Simulation summary

TaAl (Cmmm) was studied in DFT (r2SCAN), where its cell volume V (Z = 2) equals 66.24 Å³ and its volume per atom equals 16.56 Å³.
Within DFT (r2SCAN), CdGeAsP (I212121) is found to have a cell volume V (Z = 4) of 381.1 Å³.
IrS2 (P42/mnm) was studied in DFT (r2SCAN), where its cell volume V (6 atoms) equals 105.5 Å³ and its volume per atom equals 17.58 Å³.
Within PET-MAD-S 1.6 (machine-learned potential), Mg3Zn2Sn (P4/mmm) is found to have a cell volume V of 116.5 Å³ and a number of formula units Z of 1.
Na3W2O7 (P42/mnm) was studied in r²SCAN+rVV10, where its cell volume V equals 575.5 Å³ and its number of atoms in the cell equals 48.
Within DFT (r2SCAN), Ba6Sr5CaMg4 (C2/m) is found to have a cell volume V of 1585 Å³, a number of formula units Z of 2 and a volume per atom of 49.53 Å³.
ZnBeF4 (zinc tetrafluoroberyllate) (Pnma) was studied in DFT (r2SCAN), where its cell volume V equals 268.3 Å³ and its number of atoms in the cell equals 24.
Rb2K2Cd2SnSi (Amm2) was studied in PBEsol+D3, where its cell volume V equals 561.3 Å³ and its number of atoms in the cell equals 16.
Within r²SCAN+rVV10, Cd(IO3)2 (cadmium iodate) (Cc) is found to have a cell volume V (36 atoms) of 512.6 Å³.
Within DFT-PBEsol, In2Al3NP4 (R3m) is found to have a cell volume V (hexagonal axes, 30 atoms) of 605.6 Å³.
Within rSCAN, ZrNbRuN3 (P6_322) is found to have a cell volume V (Z = 2) of 131.7 Å³.
Cs2ZnTe2 (C2/m) was studied in r²SCAN+rVV10, where its cell volume V equals 890.0 Å³ and its number of atoms in the cell equals 20.
HgCd5Se2Te4 (P3m1) was studied in PET-OMat-S (machine-learned potential), where its cell volume V (12 atoms) equals 410.8 Å³ and its volume per atom equals 34.23 Å³.
Within DFT (r2SCAN), Al2SiB2 (Pnma) is found to have a cell volume V of 248.4 Å³ and a number of atoms in the cell of 20.
BeSiO3 (R-3c) was studied in DFT (r2SCAN), where its cell volume V (hexagonal axes) equals 218.4 Å³, its number of formula units Z equals 6 and its volume per atom equals 7.280 Å³.
Na2Li2Sn3S8 (P-4) was studied in DFT (r2SCAN), where its cell volume V (Z = 1) equals 373.2 Å³.
Within DFT-PBEsol, MgZr3Pt2PdIn2 (Amm2) is found to have a cell volume V (Z = 2) of 338.7 Å³ and a volume per atom of 18.82 Å³.
Within DFT (r2SCAN), K3NaO(NO2)2 (Immm) is found to have a cell volume V of 393.6 Å³, a number of atoms in the cell of 22 and a volume per atom of 17.89 Å³.
Within DFT-PBE, Sr2Bi2O5 (Pnma) is found to have a cell volume V of 709.9 Å³ and a number of formula units Z of 4.
Within SevenNet-0 (machine-learned potential), InRuO3 (Pnma) is found to have a cell volume V of 232.6 Å³, a number of formula units Z of 4 and a volume per atom of 11.63 Å³.
Within PBE+D3(BJ), Mg10AlBi (C2) is found to have a cell volume V of 522.1 Å³, a number of formula units Z of 2 and a volume per atom of 21.76 Å³.
Within r²SCAN+U, BaFe2F7 (P2_1/c) is found to have a cell volume V (40 atoms) of 545.2 Å³.
Ge2TaO6 (P2_1/c) was studied in DFT (r2SCAN), where its cell volume V equals 799.2 Å³, its number of atoms in the cell equals 72 and its volume per atom equals 11.10 Å³.
CsNa3La2Ru2O12 (P-4m2) was studied in SevenNet-l3i5 (machine-learned potential), where its cell volume V equals 314.2 Å³ and its number of formula units Z equals 1.
gamma′-Fe3NiN was studied in DFT-PBEsol, where its cell volume V (Z = 1) equals 51.11 Å³ and its volume per atom equals 10.22 Å³.
BaAuZnIn (R3m) was studied in HSE12s, where its cell volume V (hexagonal axes, Z = 3) equals 342.9 Å³.
Heusler ErPd2In was studied in DFT-PBE, where its cell volume V equals 309.1 Å³ and its number of formula units Z equals 4.
PbHfO3 (I4/m) was studied in MACE-MPA-0 (machine-learned potential), where its cell volume V equals 706.7 Å³ and its number of atoms in the cell equals 40.
Within DFT (LDA), Sc2Sb2SeTe5 (Cm) is found to have a cell volume V (20 atoms) of 559.7 Å³ and a volume per atom of 27.98 Å³.
CsRb3H4Po4 (Imm2) was studied in DFT-PBEsol, where its cell volume V equals 800.8 Å³, its number of formula units Z equals 2 and its volume per atom equals 33.37 Å³.
Ta2WB6 (R-3m) was studied in rMS-RPBEl, where its cell volume V (hexagonal axes, 27 atoms) equals 244.9 Å³.
Within DFT (r2SCAN), TaW2Mo5 (I4/mmm) is found to have a cell volume V of 255.2 Å³, a number of atoms in the cell of 16 and a volume per atom of 15.95 Å³.